First-principles data

crystal  symmetry  functional  result
IrV2N  R3m, #160  DFT-r2SCAN  shortest V–N bond length 1.97 Å; shortest V–Ir bond length 2.66 Å
Nb2Ti2Y4O15  Imm2, #44  DFT-r2SCAN  shortest Nb–O bond length 1.94 Å; shortest Ti–O bond length 1.98 Å; shortest Y–O bond length 2.15 Å
MnHfSb2  P-3m1, #164  DFT-r2SCAN  shortest Mn–Sb bond length 2.81 Å; shortest Hf–Sb bond length 2.91 Å
Pt2Ba3O7  Cc, #9  DFT-r2SCAN  shortest Pt–O bond length 1.90 Å; shortest Ba–O bond length 2.56 Å